Simulation summary

According to r²SCAN+U, Cu₃NiO₆ [Cmmm] has an energy above the convex hull of 88 meV per atom, a density of states at the Fermi level of 0.18 per eV per atom, a band value of the electronic specific heat coefficient of 4.3 mJ/(mol K²) and a crystal density of 5.87 g/cc.
At the r²SCAN level, Sc4BS3 [Cmmm] shows an energy above the convex hull of 21 meV per atom, an energy of cohesion of 5.68 eV atom⁻¹, a density of states at the Fermi level of 0.23 per eV per atom, a band value of the electronic specific heat coefficient of 4.40 mJ/(mol K²) and a crystal density of 3.47 g/cc.